r²SCAN gives Ir2 Pt3 [No. 166] an energy above the ground-state hull of 15 meV atom⁻¹, a cohesive energy Ec of 6.24 eV/atom, a DOS at the Fermi level of 1.23 per eV per atom, a bare electronic specific heat coefficient γ of 14.55 mJ/(mol K²), a calculated density of 21.67 g/cm3 and a formation energy per atom including spin-orbit coupling of 0.018 eV/atom.
r²SCAN gives La3CuSn2 [Pnma] an energy above the ground-state hull of 25 meV atom⁻¹, a cohesive energy Ec of 4.44 eV/atom, a DOS at the Fermi level of 0.43 per eV per atom, a bare electronic specific heat coefficient γ of 6.06 mJ/(mol K²), a calculated density of 6.54 g/cm3 and a formation energy per atom including spin-orbit coupling of -0.739 eV/atom.
r²SCAN gives Au2 Ca1 Ga1 Ge1 [No. 129] an energy above the ground-state hull of 20 meV atom⁻¹, a cohesive energy Ec of 3.67 eV/atom, a DOS at the Fermi level of 0.41 per eV per atom, a bare electronic specific heat coefficient γ of 4.80 mJ/(mol K²), a calculated density of 9.45 g/cm3 and a formation energy per atom including spin-orbit coupling of -0.566 eV/atom.
r²SCAN gives La3Cd2As6 [C2/m] an energy above the ground-state hull of 15 meV atom⁻¹, a cohesive energy Ec of 3.90 eV/atom, a DOS at the Fermi level of 0.10 per eV per atom, a bare electronic specific heat coefficient γ of 2.6 mJ/(mol K²) and a calculated density of 6.63 g/cm3.
r²SCAN predicts that K2 O12 Sc1 Te3 [No. 166] has an energy above the ground-state hull of 38 meV atom⁻¹, a cohesive energy Ec of 4.18 eV/atom, a DOS at the Fermi level of 0.30 per eV per atom, a bare electronic specific heat coefficient γ of 12.6 mJ/(mol K²), a calculated density of 4.29 g/cm3 and a formation energy per atom including spin-orbit coupling of -1.573 eV/atom.
r²SCAN predicts that Ag5 Au2 Ba4 [No. 10] has an energy above the ground-state hull of 67 meV atom⁻¹, a cohesive energy Ec of 3.06 eV/atom, a DOS at the Fermi level of 0.24 per eV per atom, a bare electronic specific heat coefficient γ of 6.1 mJ/(mol K²), a calculated density of 7.30 g/cm3 and a formation energy per atom including spin-orbit coupling of -0.390 eV/atom.
r²SCAN predicts that Cr4As3 [Cm] has an energy above the ground-state hull of 40 meV atom⁻¹, a cohesive energy Ec of 3.53 eV/atom, a DOS at the Fermi level of 0.36 per eV per atom, a bare electronic specific heat coefficient γ of 6.02 mJ/(mol K²) and a calculated density of 6.31 g/cm3.
r²SCAN gives Ca1 Ge6 Ni4 [No. 121] an energy above the ground-state hull of 95 meV atom⁻¹, a cohesive energy Ec of 4.25 eV/atom, a DOS at the Fermi level of 0.43 per eV per atom, a bare electronic specific heat coefficient γ of 11.2 mJ/(mol K²) and a calculated density of 6.86 g/cm3.
r2SCAN+rVV10 gives In1 Se1 Te2 Y4 [No. 10] an energy above the ground-state hull of 46 meV atom⁻¹, a cohesive energy Ec of 4.92 eV/atom, a DOS at the Fermi level of 0.42 per eV per atom, a bare electronic specific heat coefficient γ of 7.92 mJ/(mol K²), a calculated density of 5.97 g/cm3 and a formation energy per atom including spin-orbit coupling of -1.449 eV/atom.
r²SCAN predicts that Ge3 Hf1 P1 Rh6 [No. 187] has an energy above the ground-state hull of 72 meV atom⁻¹, a cohesive energy Ec of 5.61 eV/atom, a DOS at the Fermi level of 0.46 per eV per atom, a bare electronic specific heat coefficient γ of 12.0 mJ/(mol K²), a calculated density of 10.76 g/cm3 and a formation energy per atom including spin-orbit coupling of -0.698 eV/atom.
r²SCAN predicts that La1 P1 Rh1 [No. 194] has an energy above the ground-state hull of 20 meV atom⁻¹, a cohesive energy Ec of 5.63 eV/atom, a DOS at the Fermi level of 0.77 per eV per atom, a bare electronic specific heat coefficient γ of 5.49 mJ/(mol K²) and a calculated density of 7.31 g/cm3.
r²SCAN gives UNi2In [Fm-3m] an energy above the ground-state hull of 103 meV atom⁻¹, a cohesive energy Ec of 4.46 eV/atom, a DOS at the Fermi level of 1.21 per eV per atom, a bare electronic specific heat coefficient γ of 11.36 mJ/(mol K²), a calculated density of 11.42 g/cm3 and a formation energy per atom including spin-orbit coupling of -0.200 eV/atom. As measured, it has a Sommerfeld coefficient of 44.8 mJ/(mol K²) (MnCu2Al type, low-temperature C/T, lowest T or extrapolated to 0 K).
r²SCAN gives Cr1 Mn1 Nb1 Ta1 [No. 216] an energy above the ground-state hull of 104 meV atom⁻¹, a cohesive energy Ec of 5.24 eV/atom, a DOS at the Fermi level of 0.52 per eV per atom, a bare electronic specific heat coefficient γ of 4.84 mJ/(mol K²), a calculated density of 10.92 g/cm3 and a formation energy per atom including spin-orbit coupling of 0.033 eV/atom.
r²SCAN gives B5 Cu3 Pd9 [No. 189] an energy above the ground-state hull of 98 meV atom⁻¹, a cohesive energy Ec of 4.80 eV/atom, a DOS at the Fermi level of 0.24 per eV per atom, a bare electronic specific heat coefficient γ of 9.5 mJ/(mol K²) and a calculated density of 9.80 g/cm3.
r²SCAN gives MgAg6Zn8 [R-3] an energy above the ground-state hull of 92 meV atom⁻¹, a cohesive energy Ec of 2.03 eV/atom, a DOS at the Fermi level of 0.30 per eV per atom, a bare electronic specific heat coefficient γ of 10.6 mJ/(mol K²) and a calculated density of 7.97 g/cm3.
r²SCAN gives Y2InAl [Amm2] an energy above the ground-state hull of 52 meV atom⁻¹, a cohesive energy Ec of 4.09 eV/atom, a DOS at the Fermi level of 0.62 per eV per atom, a bare electronic specific heat coefficient γ of 5.84 mJ/(mol K²) and a calculated density of 4.93 g/cm3.
r²SCAN gives ordered YIn0.75Ga0.25 [No. 123] an energy above the ground-state hull of 48 meV atom⁻¹, a cohesive energy Ec of 3.92 eV/atom, a DOS at the Fermi level of 0.47 per eV per atom, a bare electronic specific heat coefficient γ of 2.22 mJ/(mol K²) and a calculated density of 6.27 g/cm3.
r²SCAN gives Al3 Hf12 Sn1 [No. 123] an energy above the ground-state hull of 25 meV atom⁻¹, a cohesive energy Ec of 5.90 eV/atom, a DOS at the Fermi level of 0.72 per eV per atom, a bare electronic specific heat coefficient γ of 27.0 mJ/(mol K²), a calculated density of 11.86 g/cm3 and a formation energy per atom including spin-orbit coupling of -0.246 eV/atom.
r²SCAN predicts that Cu3 K4 O6 [No. 12] has an energy above the ground-state hull of 0.0 meV atom⁻¹, a cohesive energy Ec of 3.68 eV/atom, a DOS at the Fermi level of 0.17 per eV per atom, a bare electronic specific heat coefficient γ of 5.3 mJ/(mol K²) and a calculated density of 3.44 g/cm3.
r²SCAN predicts that Hf5 Sc1 Zr6 [No. 65] has an energy above the ground-state hull of 101 meV atom⁻¹, a cohesive energy Ec of 5.75 eV/atom, a DOS at the Fermi level of 1.43 per eV per atom, a bare electronic specific heat coefficient γ of 40.4 mJ/(mol K²), a calculated density of 8.93 g/cm3 and a formation energy per atom including spin-orbit coupling of 0.074 eV/atom.
r²SCAN predicts that Ag2Cr3TaS8 [P2221] has an energy above the ground-state hull of 14 meV atom⁻¹, a cohesive energy Ec of 4.29 eV/atom, a DOS at the Fermi level of 0.12 per eV per atom, a bare electronic specific heat coefficient γ of 4.1 mJ/(mol K²), a calculated density of 4.97 g/cm3 and a formation energy per atom including spin-orbit coupling of -0.875 eV/atom.
r²SCAN predicts that B2 Fe4 Sc1 [No. 65] has an energy above the ground-state hull of 99 meV atom⁻¹, a cohesive energy Ec of 5.30 eV/atom, a DOS at the Fermi level of 0.50 per eV per atom, a bare electronic specific heat coefficient γ of 8.19 mJ/(mol K²) and a calculated density of 6.37 g/cm3.
r²SCAN predicts that Mn2 Ru1 Si1 [No. 25] has an energy above the ground-state hull of 77 meV atom⁻¹, a cohesive energy Ec of 4.71 eV/atom, a DOS at the Fermi level of 0.53 per eV per atom, a bare electronic specific heat coefficient γ of 5.00 mJ/(mol K²) and a calculated density of 7.76 g/cm3.
r²SCAN gives Pd1 Pt1 Y2 [No. 31] an energy above the ground-state hull of 0.0 meV atom⁻¹, a cohesive energy Ec of 5.65 eV/atom, a DOS at the Fermi level of 0.60 per eV per atom, a bare electronic specific heat coefficient γ of 5.68 mJ/(mol K²), a calculated density of 8.99 g/cm3 and a formation energy per atom including spin-orbit coupling of -1.133 eV/atom.
r²SCAN gives Cu2 Ga3 Sr2 [No. 12] an energy above the ground-state hull of 97 meV atom⁻¹, a cohesive energy Ec of 3.16 eV/atom, a DOS at the Fermi level of 0.38 per eV per atom, a bare electronic specific heat coefficient γ of 6.23 mJ/(mol K²) and a calculated density of 5.77 g/cm3.
r²SCAN gives Au8 Cu2 Ge1 [No. 71] an energy above the ground-state hull of 83 meV atom⁻¹, a cohesive energy Ec of 3.49 eV/atom, a DOS at the Fermi level of 0.32 per eV per atom, a bare electronic specific heat coefficient γ of 8.4 mJ/(mol K²), a calculated density of 15.89 g/cm3 and a formation energy per atom including spin-orbit coupling of 0.056 eV/atom.
r²SCAN gives B4 Eu1 Os4 [No. 86] an energy above the ground-state hull of 0.0 meV atom⁻¹, a cohesive energy Ec of 6.97 eV/atom, a DOS at the Fermi level of 0.64 per eV per atom, a bare electronic specific heat coefficient γ of 13.50 mJ/(mol K²), a calculated density of 13.87 g/cm3 and a formation energy per atom including spin-orbit coupling of -0.355 eV/atom.
r²SCAN gives Ag1 Ca3 Pd8 [No. 160] an energy above the ground-state hull of 0.0 meV atom⁻¹, a cohesive energy Ec of 4.06 eV/atom, a DOS at the Fermi level of 0.54 per eV per atom, a bare electronic specific heat coefficient γ of 15.2 mJ/(mol K²) and a calculated density of 8.20 g/cm3.
r²SCAN predicts that La1 Ni2 Sc1 [No. 166] has an energy above the ground-state hull of 112 meV atom⁻¹, a cohesive energy Ec of 4.58 eV/atom, a DOS at the Fermi level of 0.79 per eV per atom, a bare electronic specific heat coefficient γ of 7.48 mJ/(mol K²) and a calculated density of 6.23 g/cm3.
r²SCAN gives Ca4 Pb3 Tl1 [No. 123] an energy above the ground-state hull of 16 meV atom⁻¹, a cohesive energy Ec of 2.97 eV/atom, a DOS at the Fermi level of 0.41 per eV per atom, a bare electronic specific heat coefficient γ of 7.76 mJ/(mol K²), a calculated density of 6.89 g/cm3 and a formation energy per atom including spin-orbit coupling of -0.652 eV/atom.
r²SCAN gives Dy3 Ga2 Mn3 Si1 [No. 189] an energy above the ground-state hull of 28 meV atom⁻¹, a DOS at the Fermi level of 0.47 per eV per atom, a bare electronic specific heat coefficient γ of 9.90 mJ/(mol K²), a calculated density of 7.59 g/cm3 and a total magnetization excluding 4f moments of 0.00 μB per formula unit.
r²SCAN predicts that Sc3Zn9Al2 [Immm] has an energy above the ground-state hull of 10 meV atom⁻¹, a cohesive energy Ec of 2.66 eV/atom, a DOS at the Fermi level of 0.36 per eV per atom, a bare electronic specific heat coefficient γ of 12.0 mJ/(mol K²) and a calculated density of 5.68 g/cm3.